First-principles data

Formula; Symmetry; Theory; Ratio of absorption cross-section to particle volume for a small sphere suspended in water at wavelengths of 400 to 700 nm [μm²/μm³]; Ratio of absorption cross-section to particle volume for a small sphere suspended in water at wavelengths of 700 to 1350 nm [μm²/μm³]
YPd3As2; P-3m1; DFT-r2SCAN; 22; 8.3